First-principles data

We ran DFT-r2SCAN on MgHf2Pd3 in P4/mmm and found that its absorption of a small sphere in water (400 to 700 nm) is 30 μm²/μm³ and its absorption of a small sphere in water (700 to 1350 nm) is 5.5 μm²/μm³.